DFT results

r²SCAN+rVV10 shifted to the HSE06 gap gives InSe₃ [P1] a refractive index at long wavelengths of 3.00, an electronic permittivity of 8.97, a refractive index at 589 nm of 3.37, a birefringence at long wavelengths of 0.342, a birefringence at 589 nm of 0.794 and an onset of direct absorption at 1 per μm of 1.00 eV.
DFT (PBEsol) gives NbSi [Cmmm] a density of states within about 0.2 eV of the Fermi level of 0.518 states/eV per atom, a mean Fermi velocity of 7.208 10⁵ m/s, a shear modulus (Hill average) of 78.42 GPa, a Young's modulus (Hill average) of 205.1 GPa, a Poisson's ratio (Hill average) of 0.308 and a longitudinal speed of sound in a polycrystal of 6.587 km/s.